First-principles data

At the DFT-PBEsol level, collapsed tetragonal Ca122 shows a unit cell volume of 158.0 Å³ and a number of atoms in the cell of 10.

According to DFT-r2SCAN, LuRh3B (Pm-3m) has a unit cell volume of 71.05 Å³, a number of formula units Z of 1 and a volume per atom of 14.21 Å³.

At the TPSS level, NiPdSi4 (R-3m, rhombohedral) shows a unit cell volume (hexagonal axes, Z = 3) of 262.7 Å³.

According to r2SCAN+D3(BJ), ZnN6 (P21/c) has a unit cell volume (Z = 4) of 377.0 Å³ and a volume per atom of 13.46 Å³.